## Bi2 Cl1 O4 Sr1 (P4/mmm)
r²SCAN+rVV10 results
cell volume V: 141.1 Å³
number of atoms in the cell: 8
volume per atom: 17.64 Å³

## Fe1 Pb2 (P4_2/mnm)
DFT-PBEsol results
cell volume V (Z = 2): 141.4 Å³

## rocksalt MgO
DFT-PBEsol results
cell volume V: 74.96 Å³
number of atoms in the cell: 8

## Ir1 S2 (Pnma)
DFT-r2SCAN results
cell volume V (24 atoms): 403.9 Å³

## Bi1 Sb1 Te3 (R3m)
PBE+D3(BJ) results
cell volume V (hexagonal axes, 15 atoms): 487.8 Å³

## Gd2O2Te (I4/mmm)
SevenNet-l3i5+D3(BJ) (machine-learned potential) results
cell volume V (10 atoms): 193.4 Å³

## F6 Hg1 Na2 Pd1 (P2_1/c)
DFT-r2SCAN results
cell volume V: 278.8 Å³
number of atoms in the cell: 20

## Ge1 Si2 Sn1 (P-4m2)
GFN1-xTB (tight binding) results
cell volume V: 99.76 Å³
number of formula units Z: 1